C₁₆H₁₆O₅ (space group C2, #5) by r2SCAN+rVV10 -> volume per atom 8.4 Å³/atom
Co₅IrMo₂ (space group Amm2, #38), under +2.25% shear between [010] and [100] by r²SCAN -> nearest-neighbor distance averaged over all atoms 2.509 Å, shortest bond length from Mo to its first coordination sphere 2.480 Å, largest Mo–ligand distance in the first coordination shell 2.671 Å
Ta2WMo5N8 (space group P3m1), V substituting for Mo (site 4 of 5), 20% V by AM05 -> mean density of states in a window of roughly ±0.4 eV centred on E_F 0.344 states/eV per atom
NiGeO₃ (space group R3c, #161), lattice fixed to that of NiSnO₃ by PET-OMat-S (machine-learned potential) -> lowest ω_opt(Γ) (< 0 if imaginary) 94.19 cm^-1